Computed values

We ran DFT (LDA) on rocksalt NbC (space group #225) and found that its unit-cell volume is 85.99 Å³, its number of atoms in the cell is 8 and its volume per atom is 10.75 Å³.
We ran CHGNet 0.3.0 (machine-learned potential) on HTT NiLa2O4 and found that its unit-cell volume is 203.2 Å³ and its number of atoms in the cell is 14.